First-principles data

formula	space group	case	method	lowest optical phonon frequency at Γ (imaginary shown as negative) [cm^-1]
As4 Cd1 Ge2 Mg1	No. 82	+2% uniaxial strain along [100]	PBE0	60.78